{"formula": "Ca3LaTe4", "sg": "Cmmm", "xc": "PET-OMAD-S (machine-learned potential)", "conventional cell volume [Å³]": 504.6, "number of atoms in the cell": 16}
{"formula": "trigonal BaHOBr", "sg": "P3m1", "xc": "DFT-r2SCAN", "conventional cell volume (4 atoms) [Å³]": 87.91}
{"formula": "triclinic Pb8SeSTe6", "sg": "P-1", "xc": "MACE-MPA-0 (machine-learned potential)", "conventional cell volume (16 atoms) [Å³]": 538.7, "volume per atom [Å³]": 33.67}
{"formula": "Mg3Nb2O8", "sg": "Cmce", "xc": "DFT-r2SCAN", "conventional cell volume (Z = 4) [Å³]": 623.0, "volume per atom [Å³]": 11.98}
{"formula": "tetragonal SrCaMo2O8", "sg": "I-4", "xc": "DFT-r2SCAN", "conventional cell volume [Å³]": 332.3, "number of atoms in the cell": 24}
{"formula": "CaAuIn5", "sg": "P4/mmm", "xc": "DFT-r2SCAN", "conventional cell volume (Z = 1) [Å³]": 174.2}
{"formula": "tetragonal Sc3Rh2Pt", "sg": "P4/mmm", "xc": "DFT-PBEsol", "conventional cell volume (6 atoms) [Å³]": 99.41, "volume per atom [Å³]": 16.57}
{"formula": "monoclinic Cd4FeOTe2Se2", "sg": "C2", "xc": "SevenNet-l3i5 (machine-learned potential)", "conventional cell volume [Å³]": 548.7, "number of formula units Z": 2}